[r²SCAN+rVV10 with HSE06 band edges] MgZnSe2 (P-4m2), Se vacancy: zero phonon line (electron capture at charge +1) = 1.51 eV, relaxation energy (electron capture at charge +1) = 1.16 eV, mean phonon energy (electron capture at charge +1) = 16 meV, lower bound on the Huang Rhys factor (electron capture at charge +1) = 75.0, classical barrier to nonradiative capture (electron capture at charge +1) = 0.03 eV
[r²SCAN+rVV10] Cl₆KMgSc (P3̄1c, no. 163): field gradient Vzz (K) = -0.74 ×10²¹ V/m², field gradient's asymmetry (K) = 0.00, quadrupole coupling size (K) = 1.07 MHz, highest NQR line (K) = 0.537 MHz, field gradient Vzz (Mg) = -0.021 ×10²¹ V/m², field gradient's asymmetry (Mg) = 0.00
[r²SCAN+rVV10] amorphous Si81Zr12B7 oxynitride with 6% N (remark: a learned potential made the glass): density = 2.552 g/cm³, Young's modulus = 73.255 GPa, mean coordination of the cations = 4.039, mean bond length = 1.675 Å, formation energy = -2.878 eV/atom
[r2SCAN meta-GGA] Na2Th8(CN2)5N8 (R-3m): volume = 16.2 Å³ per atom
[r2SCAN meta-GGA] MgY₂ (P4/mmm, no. 123): magnetisation = 0.031 T, spin polarisation at Fermi level = -3 %
[DFT (PBEsol)] Hg₂PbS₃ (Cc, no. 9): volume = 26.8 Å³ per atom
[HSE06 hybrid DFT] orthorhombic FeGaO3 (Pna21): computed band gap = 3.66 eV [lab value: band gap 2.3 eV (approximate value)]
[r²SCAN+rVV10] Cu₃Ga₂In₃P₂S₆(212) surface (P4̄2c, no. 112) (remark: may be polar): surface energy = 0.88 J/m²
[PET-OMat-S (machine-learned potential)] AlBGa₂P₄ (P4̄2m, no. 111) (remark: without LO-TO splitting): highest zone-center phonon frequency = 577 cm⁻¹
[HSE06 hybrid DFT] Br₆Cs₂Cu₂Ge (C2/m, no. 12): computed band gap = 2.03 eV
[r2SCAN meta-GGA] inverse spinel Mg₂O₄Sn (Imma, no. 74): shear modulus = 74.9 GPa, Young's modulus = 192 GPa, Poisson ratio = 0.28, density = 4.76 g/cm³, hydrostatic bulk modulus = 146 GPa, universal anisotropy index = 0.59 [lab value: Mg2O4Sn (Fd-3m): density 4.74 g/cm³]
[r²SCAN with HSE06 band edges] wurtzite AsGa (P6₃mc, no. 186), Hᵢ center: zero phonon line (hole capture at charge 0) = 1.02 eV, relaxation energy (hole capture at charge 0) = 0.39 eV, mean phonon energy (hole capture at charge 0) = 148 meV, classical barrier to nonradiative capture (hole capture at charge 0) = 0.26 eV, emission peak if radiative (hole capture at charge 0) = 0.63 eV, emission width at 300 K (hole capture at charge 0) = 0.57 eV
[r²SCAN+rVV10 shifted to the HSE06 gap] C16H15N3O6 (P1): refractive index at 589 nm (at 47° from a) = 1.55, refractive index at 589 nm (at 38° from b) = 2.23, refractive index at 589 nm (at 43° from c) = 2.52
[r2SCAN meta-GGA] Ag₂Mg₂Sb₄Sr₃ (P3̄m1, no. 164), using the Sr₃Mg₂Ag₂As₄ cell parameters: mean distance to the nearest neighbour = 2.825 Å, mean distance from the Sb site to its first shell of neighbours = 2.688 Å
[HSE06 hybrid DFT] Lu₂O₇Ti₂ (C2/m, no. 12), +3% [001] uniaxial strain: computed smallest direct gap = 5.546 eV, energy relative to the unstrained cell = 5.182 meV/atom, uniaxial stress, positive in tension = 3.971 GPa
[r2SCAN meta-GGA] RbLiBaF4 (Cmcm): electron density of states mass = 0.67 m_e, effective density of conduction states at 300 K = 1.4e+19 per cm³, distance to the next conduction band = 0.29 eV, hole mass = 4.5 m_e, hole density of states mass = 7.4 m_e, effective density of valence states at 300 K = 5e+20 per cm³
[r²SCAN+rVV10] HfSe₃(001) covered by hexagonal NbN(101̄0): shortest distance across = 3.25 Å, interface dipole = 0.21 eV
[r²SCAN+rVV10] Al₂EuSe₄ (Cccm, no. 66): rms displacement at 298 K (Se, a) = 0.095 Å, rms displacement at 298 K (Se, b) = 0.107 Å, rms displacement at 298 K (Se, c) = 0.105 Å
[r2SCAN meta-GGA] AlCuTi₂ (P3m1, no. 156), Si_Al center (next to 6 Al, 3 Cu and 3 Ti), 1 in every 8 substituted: substitution energy = 0.22 eV
[r2SCAN meta-GGA] Al₄Ba₂In₃Sn (P4̄m2, no. 115): field gradient Vzz (Ba) = 2.84 ×10²¹ V/m², field gradient's asymmetry (Ba) = 0.36, quadrupole coupling size (Ba) = 16.2 MHz, highest NQR line (Ba) = 8.27 MHz, field gradient Vzz (Sn) = -14.5 ×10²¹ V/m², field gradient's asymmetry (Sn) = 0.00
[r2SCAN meta-GGA] AuCaLaPt (F4̄3m, no. 216): electrons per atom (filled shells, Au 5d) = 9.7, band centre from the Fermi level (filled shells, Au 5d) = -4.97 eV
[r2SCAN meta-GGA] GaPd₃Sn₄Sr₂ (P4̄m2, no. 115): quadrupole coupling size (Ga) = 18.6 MHz, highest NQR line (Ga) = 9.31 MHz
[r2SCAN meta-GGA] AlLaPd₂Zn (I4̄m2, no. 119): quadrupole coupling size (Pd) = 85.7 MHz, highest NQR line (Pd) = 24.7 MHz, field gradient Vzz (Zn) = 0.91 ×10²¹ V/m², field gradient's asymmetry (Zn) = 0.00, quadrupole coupling size (Zn) = 2.68 MHz, highest NQR line (Zn) = 0.804 MHz
[r2SCAN meta-GGA] Mg₂N₃Ta (Cmc2₁, no. 36) (remark: signs depend on the cell's orientation): second-harmonic coefficient (d33) = 8.37 pm/V, second-harmonic coefficient (d32) = -3.59 pm/V, second-harmonic coefficient (d31) = -2.81 pm/V
[r²SCANh] ordered In₂Se₂.₅S₀.₅ (C2/m, no. 12): computed least direct gap = 0.72 eV, density = 5.77 g/cm³, energy above competing phases = 92 meV/atom
[r²SCAN0] BiCuOSe (P4/nmm, no. 129): isotropic shear modulus = 38.7 GPa, isotropic Young's modulus = 102 GPa, isotropic Poisson's ratio = 0.317, elastic constant C11 = 168 GPa, elastic constant C12 = 70.8 GPa, elastic constant C13 = 63.5 GPa [lab value: Young's modulus 76.5 GPa (tetragonal, ZrSiCuAs type), Poisson's ratio 0.25]
[r2SCAN meta-GGA] MoNi₂Si₂ (I4/mmm, no. 139) (remark: the magnetic order is undecided): largest atomic moment = 0.63 μB, magnetisation = 0.17 T, size of the spin polarisation at Fermi level = 25 %, lead of parallel spins over the best other order = 2 meV per magnetic atom
[DFT (PBEsol)] CoFeNi₂Pt₂ (P6̄m2, no. 187), at p = 6 GPa: density of states within about 0.2 eV of the Fermi level = 0.834 states/eV per atom, spin polarisation near the Fermi level = -64.22 %, largest spin moment on one atom = 2.837 μB
[r²SCAN+rVV10] AsScTe₃ (Pnma, no. 62): formation energy = -0.68 eV per atom
[r²SCAN+rVV10 shifted to the HSE06 gap] Cl₂F₄Rb₂Te (I4/mmm, no. 139): refractive index at long wavelengths = 1.67, electronic permittivity = 2.79, refractive index at 589 nm = 1.73, birefringence at long wavelengths = 0.310, birefringence at 589 nm = 0.404, Abbe number = 14
[r²SCAN+SOC] Co₂Ni (I4₁/amd, no. 141): spin magnetisation = 1.60 T
[r²SCAN+rVV10] ErYO2(SeO4) (P-1): formation energy = -2.64 eV per atom